C9H11ClN2O in P-1 was studied in rVV10, where its volume of the unit cell equals 470.0 Å³ and its number of atoms in the cell equals 48.

Within PET-OMAD-S+D3(BJ) (machine-learned potential), AgGaTe2 in I-42d is found to have a conventional cell volume of 461.8 Å³, a number of atoms in the cell of 16 and a volume per atom of 28.86 Å³.

Within DFT (PBEsol), Zr6CN5 in P-3m1 is found to have a conventional cell volume of 143.5 Å³ and a number of formula units Z of 1.

MgCd2ZnSe4 in P3m1, no. 156 was studied in PET-OMat-S+D3(BJ) (machine-learned potential), where its unit-cell volume equals 211.5 Å³ and its number of atoms in the cell equals 8.

Within r2SCAN+U, BaFe3O6 in C2/m, no. 12 is found to have a unit cell volume (20 atoms) of 290.4 Å³.

Within DFT (PBEsol), Li2LuBiS4 in C2/m, no. 12 is found to have a volume of the unit cell (16 atoms) of 317.0 Å³.

LaPdNiGe2 in P4/nmm, no. 129 was studied in DFT (PBE), where its unit cell volume equals 187.3 Å³ and its number of atoms in the cell equals 10.

Within SevenNet-0 (machine-learned potential), Ru11Co in Pmm2, no. 25 is found to have a volume of the conventional unit cell of 165.4 Å³ and a number of formula units Z of 1.